Crystal & Symmetry & Case & Theory & Remark & Result \\
\hline
ZnHg5P2O & I212121, orthorhombic & spin-restricted & r2SCAN+rVV10 & - & theoretical density 8.24 g cm⁻³; E_coh per atom 1.74 eV atom⁻¹; DOS at EF 0.037 per eV per atom \\
Hf20.6Ba9.9Si7.4La3.3O34N24.7 glass & - & - & r2SCAN+rVV10 & a learned potential made the glass & mass per unit volume 7.09 g cm⁻³ \\
Sc4HO3 & Pm-3m & - & r2SCAN meta-GGA & - & theoretical density 4.28 g cm⁻³; energy above the lowest-energy combination of other phases 143 meV per atom; E_coh per atom 5.78 eV atom⁻¹; DOS at EF 0.41 per eV per atom \\
Pd5Ca & P6/mmm, hexagonal & - & r2SCAN meta-GGA & - & theoretical density 8.85 g cm⁻³; energy above the lowest-energy combination of other phases 8 meV per atom; E_coh per atom 4.14 eV atom⁻¹; DOS at EF 0.89 per eV per atom \\
ordered Ba0.5Sr0.5O & R-3m, rhombohedral & - & r2SCAN+rVV10 & - & theoretical density 5.64 g cm⁻³; energy above the lowest-energy combination of other phases 22 meV per atom; E_coh per atom 5.38 eV atom⁻¹ \\
Ga5Pd2Mg & Immm, orthorhombic & - & r2SCAN meta-GGA & elastically unstable & theoretical density 7.19 g cm⁻³ \\
GaAlPtNiZr8 & P422, tetragonal & 1/1 SL & r2SCAN meta-GGA & - & theoretical density 7.463 g cm⁻³; ⟨dNN⟩ 2.756 Å; lattice constant a 6.707 Å; lattice constant c 5.344 Å \\
Pd3MoTi4 & P4/mmm, tetragonal & - & r2SCAN meta-GGA & - & theoretical density 8.053 g cm⁻³; ⟨dNN⟩ 2.702 Å; lattice constant a 3.239 Å; lattice constant c 11.93 Å; average distance from the Mo site to its 12 nearest neighbors 2.857 Å \\
BiLaSr & I4/mmm, tetragonal & - & r2SCAN+rVV10 & - & theoretical density 6.68 g cm⁻³; energy above the lowest-energy combination of other phases 13 meV per atom; E_coh per atom 3.85 eV atom⁻¹; DOS at EF 0.67 per eV per atom \\
In2Ba5Se8 & Cmcm, orthorhombic & - & r2SCAN+rVV10 & - & theoretical density 5.02 g cm⁻³; E_coh per atom 4.31 eV atom⁻¹ \\
MnPd15Sn4 & P4/mmm & - & r2SCAN meta-GGA & - & theoretical density 11.17 g cm⁻³; energy above the lowest-energy combination of other phases 9 meV per atom; E_coh per atom 4.35 eV atom⁻¹; DOS at EF 0.43 per eV per atom \\
SnAlF7 & Cmcm, orthorhombic & - & r2SCAN meta-GGA & - & theoretical density 4.24 g cm⁻³; energy above the lowest-energy combination of other phases 64 meV per atom; E_coh per atom 4.56 eV atom⁻¹ \\
NpSr2Rb3S6 & C2/m, monoclinic & - & r2SCAN+rVV10 & - & theoretical density 4.07 g cm⁻³ \\
Nd3LaO6 & R-3, rhombohedral & - & HSE06 hybrid DFT & - & theoretical density 6.34 g cm⁻³; energy above the lowest-energy combination of other phases 37 meV per atom \\
GaTmS3 & P21/m, monoclinic & - & HSE06+D3 & - & theoretical density 4.75 g cm⁻³ \\
TiGd4O4Se4 & C2/m, monoclinic & - & r2SCAN meta-GGA & - & theoretical density 6.85 g cm⁻³; energy above the lowest-energy combination of other phases -17 meV per atom; E_coh per atom 6.14 eV atom⁻¹ \\
yttrium zirconate & C2/m, monoclinic & - & GGA-PBEsol & - & theoretical density 4.430 g cm⁻³; ⟨dNN⟩ 2.021 Å; lattice constant a 6.909 Å; cell parameter along the b axis 9.382 Å; lattice constant c 5.541 Å; ∠(a, c) of the conventional cell 99.69 ° \\
Pd2ZrCa & P4/mmm, tetragonal & - & r2SCAN meta-GGA & - & theoretical density 6.941 g cm⁻³; ⟨dNN⟩ 2.906 Å; lattice constant a 3.389 Å; lattice constant c 7.169 Å; average distance from the Pd site to its 13 nearest neighbors 3.117 Å \\
non-crystalline zirconium-copper-aluminum (53 at.% Zr, 26 at.% Cu and 21 at.% Al) & - & - & r2SCAN meta-GGA & a learned potential made the glass & density (d) 6.269 g cm⁻³; ΔE_form -0.178 eV atom⁻¹ \\
V9Te8 & P1, triclinic & - & r2SCAN meta-GGA & - & theoretical density 6.27 g cm⁻³; energy above the lowest-energy combination of other phases 67 meV per atom; E_coh per atom 4.07 eV atom⁻¹ \\
Sn12.4Zn12In10.4Ga5.2O60.1 glass & - & - & r2SCAN+rVV10 & a learned potential made the glass & density (d) 6.347 g cm⁻³; Young's modulus of elasticity 112.400 GPa; cation coordination number (mean) 5.279; average nearest-neighbor bond length 2.066 Å; ΔE_form -1.752 eV atom⁻¹ \\
AgTbLa2 & I4/mmm, tetragonal & - & GGA-PBEsol & - & theoretical density 7.849 g cm⁻³; ⟨dNN⟩ 3.240 Å; lattice constant a 5.194 Å; lattice constant c 17.08 Å; average distance from the Tb site to its 4 nearest neighbors 3.112 Å \\
In2V2Te5 & P-6m2 & - & r2SCAN+rVV10 & - & theoretical density 5.94 g cm⁻³; energy above the lowest-energy combination of other phases 87 meV per atom; E_coh per atom 3.51 eV atom⁻¹; DOS at EF 0.29 per eV per atom \\
Ca2Pt4AlSi3 & P-4m2 & - & r2SCAN meta-GGA & - & theoretical density 9.18 g cm⁻³; energy above the lowest-energy combination of other phases -5 meV per atom; E_coh per atom 5.50 eV atom⁻¹; DOS at EF 0.51 per eV per atom \\
Ca4GeTe4S & I4, tetragonal & - & HSE06 hybrid DFT & - & theoretical density 4.255 g cm⁻³; ⟨dNN⟩ 2.878 Å; lattice constant a 9.782 Å; lattice constant c 6.324 Å; nearest-neighbor distance averaged over S atoms 2.418 Å; nearest-neighbor distance averaged over Te atoms 3.038 Å \\
Sn27.1Si4.5Zn2.7O65.8 glass & - & - & r2SCAN+rVV10 & a learned potential made the glass & density (d) 5.906 g cm⁻³; Young's modulus of elasticity 105.941 GPa; cation coordination number (mean) 5.532; average nearest-neighbor bond length 2.024 Å; ΔE_form -1.859 eV atom⁻¹ \\
PdFe2S4 & Cm, monoclinic & - & r2SCAN+rVV10 & - & theoretical density 5.06 g cm⁻³; energy above the lowest-energy combination of other phases 124 meV per atom; E_coh per atom 4.21 eV atom⁻¹; DOS at EF 0.71 per eV per atom \\
BiZn16Mg7As16 & C2/m, monoclinic & - & r2SCANh & - & theoretical density 5.61 g cm⁻³; energy above the lowest-energy combination of other phases 42 meV per atom \\
barium diuranate & I4/mmm, tetragonal & - & r2SCAN+U & - & theoretical density 8.09 g cm⁻³; energy above the lowest-energy combination of other phases 148 meV per atom \\
GeIrO4 & I41md, tetragonal & - & r2SCAN meta-GGA & - & theoretical density 9.07 g cm⁻³; energy above the lowest-energy combination of other phases 32 meV per atom; E_coh per atom 5.08 eV atom⁻¹ \\
GaRhBa2 & R3m, rhombohedral & - & r2SCAN+rVV10 & - & theoretical density 5.12 g cm⁻³ \\
ZrLuO3F & Pc, monoclinic & - & r2SCAN meta-GGA & - & theoretical density 7.62 g cm⁻³; E_coh per atom 7.12 eV atom⁻¹ \\